SrMg$_{3}$TiN$_{4}$ (No. 88), holmium at the strontium position | r²SCAN with HSE06 band edges (remark: further charges may be stable) | ZPL position for hole capture by a center of charge 0: 3.01 eV | relaxation energy for hole capture in charge state 0: 0.45 eV | mean phonon energy of the q → q + 1 hole-capture transition with q = 0: 49 meV | lower bound on the Huang–Rhys factor S for hole capture in charge state 0: 9.3 | classical barrier height E$_{b}$ for nonradiative h⁺ capture at q = 0: 3.61 eV | luminescence band maximum for radiative capture of a hole by the defect with charge 0: 2.56 eV
Cu2ZnSiSe4 (Pmn21), Si on Zn's site | r²SCAN with HSE06 band edges (remark: further charges may be stable) | zero-phonon energy for electron capture at a centre of charge +1: 0.95 eV | Franck–Condon relaxation energy on electron trapping by the +1 charge state: 0.29 eV | peak emission energy E$_{em}$ for electron capture at charge +1 (if radiative): 0.66 eV | PL FWHM (300 K, electron capture, initial charge +1): 0.30 eV
SrCa5O6 (C2/m), N on O's site, site 4i at 0.26 0 0.74 | r²SCAN with HSE06 band edges (remark: further charges may be stable) | zero-phonon energy for electron capture at a centre of charge 0: 2.64 eV | Franck–Condon relaxation energy on electron trapping by the 0 charge state: 0.94 eV | mean energy of the phonons coupled to electron capture by a center of charge 0: 51 meV | Huang–Rhys factor S (lower bound, electron capture, q = 0): 18.3 | peak emission energy E$_{em}$ for electron capture at charge 0 (if radiative): 1.69 eV
Ge3N4 (P31c), Ga on Ge's site, site 6c at 0.09 0.83 0.3 | r²SCAN with HSE06 band edges (remark: further charges may be stable) | zero-phonon energy for electron capture at a centre of charge 0: 2.82 eV | Franck–Condon relaxation energy on electron trapping by the 0 charge state: 0.72 eV | mean energy of the phonons coupled to electron capture by a center of charge 0: 58 meV | Huang–Rhys factor S (lower bound, electron capture, q = 0): 12.4 | classical electron capture barrier for charge state 0: 1.53 eV | peak emission energy E$_{em}$ for electron capture at charge 0 (if radiative): 2.10 eV
hexagonal perovskite BaNiO3, F-on-O substitution | r²SCAN with HSE06 band edges (remark: further charges may be stable) | ZPL position for hole capture by a center of charge 0: 1.79 eV | relaxation energy for hole capture in charge state 0: 0.88 eV | mean phonon energy of the q → q + 1 hole-capture transition with q = 0: 45 meV | lower bound on the Huang–Rhys factor S for hole capture in charge state 0: 19.4 | classical barrier height E$_{b}$ for nonradiative h⁺ capture at q = 0: 0.24 eV | luminescence band maximum for radiative capture of a hole by the defect with charge 0: 0.91 eV
beta-MgSO$_{4}$, oxygen vacancy, Wyckoff 8d, x = 0.12, y = 0.07, z = 0.34 | r²SCAN with HSE06 band edges (remark: further charges may be stable) | zero-phonon energy for electron capture at a centre of charge +2: 5.76 eV | Franck–Condon relaxation energy on electron trapping by the +2 charge state: 4.48 eV | mean energy of the phonons coupled to electron capture by a center of charge +2: 39 meV | Huang–Rhys factor S (lower bound, electron capture, q = +2): 114.9 | classical electron capture barrier for charge state +2: 0.09 eV | peak emission energy E$_{em}$ for electron capture at charge +2 (if radiative): 1.28 eV
Rb$_{3}$GePSe$_{7}$ (No. 2), fluorine at the selenium position, crystallographic site 2i, (x, y, z) = (0.46, 0.08, 0.28) | r²SCAN+rVV10 with HSE06 band edges | ZPL position for hole capture by a center of charge 0: 1.21 eV | relaxation energy for hole capture in charge state 0: 0.72 eV | mean phonon energy of the q → q + 1 hole-capture transition with q = 0: 20 meV | lower bound on the Huang–Rhys factor S for hole capture in charge state 0: 36.3 | classical barrier height E$_{b}$ for nonradiative h⁺ capture at q = 0: 0.08 eV | luminescence band maximum for radiative capture of a hole by the defect with charge 0: 0.48 eV
zircon-type ScPO4 (I41/amd), Mg on Sc's site | r²SCAN with HSE06 band edges (remark: further charges may be stable) | zero-phonon energy for electron capture at a centre of charge 0: 5.68 eV | Franck–Condon relaxation energy on electron trapping by the 0 charge state: 1.11 eV | mean energy of the phonons coupled to electron capture by a center of charge 0: 78 meV | Huang–Rhys factor S (lower bound, electron capture, q = 0): 14.3 | classical electron capture barrier for charge state 0: 4.69 eV | peak emission energy E$_{em}$ for electron capture at charge 0 (if radiative): 4.57 eV
P$_{4}$ON$_{6}$ (No. 58), oxygen vacancy | r²SCAN with HSE06 band edges (remark: further charges may be stable) | ZPL position for hole capture by a center of charge -1: 4.09 eV | relaxation energy for hole capture in charge state -1: 1.20 eV | mean phonon energy of the q → q + 1 hole-capture transition with q = -1: 75 meV | classical barrier height E$_{b}$ for nonradiative h⁺ capture at q = -1: 1.74 eV | luminescence band maximum for radiative capture of a hole by the defect with charge -1: 2.89 eV | luminescence band width at 300 K for capture of a hole by the defect with charge -1: 0.74 eV
rhombohedral LaGaO3 (R-3c), Mg on Ga's site | r²SCAN with HSE06 band edges | zero-phonon energy for electron capture at a centre of charge 0: 4.85 eV | Franck–Condon relaxation energy on electron trapping by the 0 charge state: 1.01 eV | mean energy of the phonons coupled to electron capture by a center of charge 0: 51 meV | Huang–Rhys factor S (lower bound, electron capture, q = 0): 19.9 | classical electron capture barrier for charge state 0: 3.63 eV | peak emission energy E$_{em}$ for electron capture at charge 0 (if radiative): 3.84 eV
YAlO$_{3}$ (No. 62), nitrogen at the oxygen position, Wyckoff 8d, x = 0.21, y = 0.54, z = 0.71 | r²SCAN with HSE06 band edges (remark: further charges may be stable) | zero-phonon energy for electron capture at a centre of charge 0: 4.87 eV
MgCoBO$_{4}$ (No. 62), fluorine at the oxygen position, Wyckoff 8d, x = 0.15, y = 0.54, z = 0.28 | r²SCAN with HSE06 band edges | ZPL position for hole capture by a center of charge 0: 2.90 eV | relaxation energy for hole capture in charge state 0: 0.96 eV | mean phonon energy of the q → q + 1 hole-capture transition with q = 0: 69 meV | lower bound on the Huang–Rhys factor S for hole capture in charge state 0: 13.8 | classical barrier height E$_{b}$ for nonradiative h⁺ capture at q = 0: 0.99 eV | luminescence band maximum for radiative capture of a hole by the defect with charge 0: 1.95 eV
MgInAlTe$_{4}$ (No. 82), fluorine at the tellurium position | r²SCAN+rVV10 with HSE06 band edges (remark: further charges may be stable) | zero-phonon energy for electron capture at a centre of charge +1: 1.12 eV | classical electron capture barrier for charge state +1: 0.01 eV
chalcopyrite CuAlS$_{2}$, manganese at the copper position | r²SCAN with HSE06 band edges | ZPL position for hole capture by a center of charge 0: 2.52 eV | relaxation energy for hole capture in charge state 0: 0.17 eV | luminescence band maximum for radiative capture of a hole by the defect with charge 0: 2.35 eV | luminescence band width at 300 K for capture of a hole by the defect with charge 0: 0.22 eV
LuBi$_{3}$O$_{6}$ (No. 148), oxygen vacancy, crystallographic site 18f, atomic coordinates (0.02, 0.17, 0.87) | r²SCAN with HSE06 band edges (remark: further charges may be stable) | ZPL position for hole capture by a center of charge 0: 2.24 eV | relaxation energy for hole capture in charge state 0: 0.76 eV | mean phonon energy of the q → q + 1 hole-capture transition with q = 0: 39 meV | classical barrier height E$_{b}$ for nonradiative h⁺ capture at q = 0: 0.72 eV | luminescence band maximum for radiative capture of a hole by the defect with charge 0: 1.48 eV | luminescence band width at 300 K for capture of a hole by the defect with charge 0: 0.51 eV
cinnabar (HgS) (No. 154), oxygen at the sulfur position | r²SCAN+rVV10 with HSE06 band edges | ZPL position for hole capture by a center of charge -2: 1.96 eV | relaxation energy for hole capture in charge state -2: 0.69 eV | mean phonon energy of the q → q + 1 hole-capture transition with q = -2: 18 meV | lower bound on the Huang–Rhys factor S for hole capture in charge state -2: 37.6 | classical barrier height E$_{b}$ for nonradiative h⁺ capture at q = -2: 0.59 eV | luminescence band maximum for radiative capture of a hole by the defect with charge -2: 1.28 eV